Simulation summary

## a-Sc$_{0.36}$Al$_{0.35}$Hf$_{0.29}$O$_{1.645}$
r2SCAN+rVV10 results
remark: a learned potential made the glass
Cahill-Pohl minimum thermal conductivity at 300 K: 1.1 W/(m K)
Cahill-Pohl minimum thermal conductivity at high temperature: 1.3 W/(m K)
longitudinal speed of sound: 6.02 km/s
transverse speed of sound: 3.13 km/s

## amorphous Ta67Ge33 oxide
r2SCAN+rVV10 results
remark: a learned potential made the glass
Cahill-Pohl minimum thermal conductivity at 300 K: 0.74 W/(m K)
Cahill-Pohl minimum thermal conductivity at high temperature: 0.78 W/(m K)
longitudinal speed of sound: 3.85 km/s
transverse speed of sound: 2.24 km/s

## amorphous Ge5S71Se24
r2SCAN+rVV10 results
remark: a learned potential made the glass; its conductivities tend to be high
Cahill-Pohl minimum thermal conductivity at 300 K: 0.28 W/(m K)
Cahill-Pohl minimum thermal conductivity at high temperature: 0.29 W/(m K)
longitudinal speed of sound: 2.32 km/s
transverse speed of sound: 1.23 km/s

## a-Ga$_{0.35}$Sn$_{0.33}$Zn$_{0.32}$O$_{1.505}$
r2SCAN+rVV10 results
remark: a learned potential made the glass
Cahill-Pohl minimum thermal conductivity at 300 K: 0.98 W/(m K)
Cahill-Pohl minimum thermal conductivity at high temperature: 1.1 W/(m K)
longitudinal speed of sound: 5.19 km/s
transverse speed of sound: 2.70 km/s

## a-Ge$_{0.24}$Sb$_{0.4}$Se$_{0.36}$
r2SCAN+rVV10 results
remark: a learned potential made the glass; its conductivities tend to be high
Cahill-Pohl minimum thermal conductivity at 300 K: 0.31 W/(m K)
Cahill-Pohl minimum thermal conductivity at high temperature: 0.32 W/(m K)
longitudinal speed of sound: 2.59 km/s
transverse speed of sound: 1.43 km/s

## a-Ag$_{0.1}$As$_{0.17}$S$_{0.73}$
r2SCAN+rVV10 results
remark: a learned potential made the glass; its conductivities tend to be high
Cahill-Pohl minimum thermal conductivity at 300 K: 0.37 W/(m K)
Cahill-Pohl minimum thermal conductivity at high temperature: 0.38 W/(m K)
longitudinal speed of sound: 2.84 km/s
transverse speed of sound: 1.47 km/s

## a-Si$_{0.54}$Mg$_{0.26}$Ti$_{0.2}$O$_{1.74}$
r2SCAN+rVV10 results
remark: a learned potential made the glass
Cahill-Pohl minimum thermal conductivity at 300 K: 1.1 W/(m K)
Cahill-Pohl minimum thermal conductivity at high temperature: 1.3 W/(m K)
longitudinal speed of sound: 6.18 km/s
transverse speed of sound: 3.50 km/s

## amorphous Al54Hf46 oxynitride with 31% N
r2SCAN+rVV10 results
remark: a learned potential made the glass
Cahill-Pohl minimum thermal conductivity at 300 K: 1.1 W/(m K)
Cahill-Pohl minimum thermal conductivity at high temperature: 1.3 W/(m K)
longitudinal speed of sound: 5.66 km/s
transverse speed of sound: 3.08 km/s

## a-Si$_{0.85}$Ge$_{0.15}$O$_2$
r2SCAN+rVV10 results
remark: a learned potential made the glass; the cells have voids
Cahill-Pohl minimum thermal conductivity at 300 K: 0.97 W/(m K)
Cahill-Pohl minimum thermal conductivity at high temperature: 1.1 W/(m K)
longitudinal speed of sound: 5.40 km/s
transverse speed of sound: 3.24 km/s

## a-Ge$_{0.14}$Si$_{0.23}$Se$_{0.63}$
r2SCAN+rVV10 results
remark: a learned potential made the glass; its conductivities tend to be high
Cahill-Pohl minimum thermal conductivity at 300 K: 0.26 W/(m K)
Cahill-Pohl minimum thermal conductivity at high temperature: 0.26 W/(m K)
longitudinal speed of sound: 2.26 km/s
transverse speed of sound: 1.21 km/s

## a-Ti$_{0.64}$Y$_{0.36}$O$_{1.82}$
r2SCAN+rVV10 results
remark: a learned potential made the glass
Cahill-Pohl minimum thermal conductivity at 300 K: 1.2 W/(m K)
Cahill-Pohl minimum thermal conductivity at high temperature: 1.4 W/(m K)
longitudinal speed of sound: 6.44 km/s
transverse speed of sound: 3.33 km/s

## a-Y–Si–O (18.2 at.% Y, 18.2 at.% Si and 63.6 at.% O)
r2SCAN+rVV10 results
remark: a learned potential made the glass
Cahill-Pohl minimum thermal conductivity at 300 K: 1.0 W/(m K)
Cahill-Pohl minimum thermal conductivity at high temperature: 1.2 W/(m K)
longitudinal speed of sound: 5.67 km/s
transverse speed of sound: 3.04 km/s

## amorphous As30Ge30Te28Se12
r2SCAN+rVV10 results
remark: a learned potential made the glass; its conductivities tend to be high
Cahill-Pohl minimum thermal conductivity at 300 K: 0.31 W/(m K)
Cahill-Pohl minimum thermal conductivity at high temperature: 0.32 W/(m K)
longitudinal speed of sound: 2.56 km/s
transverse speed of sound: 1.42 km/s

## a-As$_{0.23}$Sb$_{0.34}$Se$_{0.43}$
r2SCAN+rVV10 results
remark: a learned potential made the glass; its conductivities tend to be high
Cahill-Pohl minimum thermal conductivity at 300 K: 0.29 W/(m K)
Cahill-Pohl minimum thermal conductivity at high temperature: 0.29 W/(m K)
longitudinal speed of sound: 2.38 km/s
transverse speed of sound: 1.29 km/s

## a-In$_{0.12}$Se$_{0.88}$
r2SCAN+rVV10 results
remark: a learned potential made the glass; its conductivities tend to be high
Cahill-Pohl minimum thermal conductivity at 300 K: 0.25 W/(m K)
Cahill-Pohl minimum thermal conductivity at high temperature: 0.25 W/(m K)
longitudinal speed of sound: 2.13 km/s
transverse speed of sound: 1.14 km/s

## a-Ge$_{0.48}$Te$_{0.25}$Se$_{0.27}$
r2SCAN+rVV10 results
remark: a learned potential made the glass; its conductivities tend to be high
Cahill-Pohl minimum thermal conductivity at 300 K: 0.33 W/(m K)
Cahill-Pohl minimum thermal conductivity at high temperature: 0.34 W/(m K)
longitudinal speed of sound: 2.68 km/s
transverse speed of sound: 1.47 km/s